## K4SeSO6 in P3m1
GGA-PBEsol results
remark: doubtful: the cell and its end members may not have kept one structure
ΔH$_{mix}$ relative to K$_{2}$SO$_{3}$ (P$\bar{3}$m1) and K$_{2}$SeO$_{3}$ (P$\bar{3}$m1): 1.380 meV atom⁻¹